Formula, Space group, Case, Theory, Maximum first-shell bond length around nickel [Å], ΔV/V [%]
Ni3Sn4, C2/m, at 15 GPa, r²SCAN, 2.648, -9.834